Simulation summary

Ba3In2P4 (C2/c), Ba antisite on the In site, in the growth regime where the defect forms most readily; r2SCAN+rVV10 with HSE06 band edges; defect formation energy at the valence band maximum (q = +1) 1.54 eV; defect formation energy at the valence band maximum (q = -1) 2.83 eV
CaNb2Rh3 (P4/mmm); r²SCAN; 400–700 nm absorption cross section per volume of a sphere in water in the small-particle limit 11 μm²/μm³; 700–1350 nm absorption cross section per volume of a sphere in water in the small-particle limit 5.4 μm²/μm³